ordered Mg₀.₂₅Cd₀.₂₅Zn₀.₅O (space group Pm); GGA-PBEsol; unit cell volume (8 atoms): 103.0 Å³
B₃Co₄ (space group C2/c); r²SCAN; unit cell volume: 230.7 Å³; number of formula units Z: 4
Au4Si (space group I-42m); optB88-vdW; volume of the conventional unit cell: 185.5 Å³; number of formula units Z: 2
Fe₇Mn₃ (space group P3m1); GGA-PBEsol; cell volume V (Z = 1): 99.36 Å³
La4Al3In (space group C2/m); PET-OMAD-S (machine-learned potential); cell volume V: 417.8 Å³; number of formula units Z: 2
YCoZn11 (space group C2/m); r²SCAN; volume of the unit cell (26 atoms): 384.3 Å³
B1 MgS; GGA-PBE; volume of the unit cell (8 atoms): 142.8 Å³
BaO₆RhSb (space group P312); r²SCAN; cell volume: 138.8 Å³; number of formula units Z: 1; volume per atom: 15.42 Å³
In₉LaPd₂Rh₅ (space group Amm2); r²SCAN; volume of the conventional unit cell: 653.8 Å³; number of formula units Z: 2; volume per atom: 19.23 Å³
CuO₂ (space group R-3m); rev-vdW-DF2; unit cell volume (hexagonal axes, Z = 3): 89.56 Å³
type-I clathrate K₄Si₂₃; r²SCAN+rVV10; cell volume V: 1084 Å³; number of formula units Z: 2
FeGa₃Ge₂Zr₃ (space group P-62m); r²SCAN; volume of the unit cell: 152.5 Å³; number of formula units Z: 1
Cs2AuO2I (space group P21/m); r²SCAN; unit cell volume (Z = 2): 416.6 Å³
Br₄KPdRb (space group Pmmm); vdW-DF2; volume of the conventional unit cell (7 atoms): 252.1 Å³
CaGeSe2 (space group Pmc21); r²SCAN; unit cell volume: 191.6 Å³; number of atoms in the cell: 8; volume per atom: 23.95 Å³
AgCu₄Pt₄Ti (space group Pmmm); EAM (force field) (remark: doubtful: it relaxed to a cell whose proportions differ from the given one's by over 8%); unit-cell volume: 138.2 Å³; number of atoms in the cell: 10; volume per atom: 13.82 Å³
CsGeN₃Sc₄ (space group Cmcm); r²SCAN; volume of the conventional unit cell (Z = 4): 657.4 Å³; volume per atom: 18.26 Å³
LaNOSr (space group R3m); r²SCAN; volume of the conventional unit cell (hexagonal axes): 217.7 Å³; number of atoms in the cell: 12
Pd (space group Fm-3m); GGA-PBEsol; unit cell volume: 58.31 Å³; number of atoms in the cell: 4
Fe2Si (space group P-3m1); PET-OMat-S (machine-learned potential); volume of the conventional unit cell: 63.95 Å³; number of formula units Z: 2
Eu3Fe5O12 (space group Ia-3d); HSEsol; unit-cell volume: 1893 Å³; number of formula units Z: 8; volume per atom: 11.83 Å³
WTe2 (space group Pmn21); HSE06+D3; unit cell volume: 284.2 Å³; number of atoms in the cell: 12
Cu₄Sb₁₀Sn (space group R3m); GGA-PBEsol; volume of the conventional unit cell (hexagonal axes, Z = 3): 1402 Å³
Ge₄Pt₄Zr₃ (space group Immm); PET-OMat-S (machine-learned potential); volume of the conventional unit cell (22 atoms): 385.6 Å³